Simulation summary

## Cu2NiO2 (No. 15)
r²SCAN+U results
elastic constant C11: 98.8 GPa
elastic constant C12: 55.1 GPa
elastic constant C13: 103 GPa
elastic constant C22: 87.1 GPa
elastic constant C23: 105 GPa
elastic constant C33: 242 GPa

## SrRh2Sb2 (No. 12)
r2SCAN results
elastic constant C46: -3.1 GPa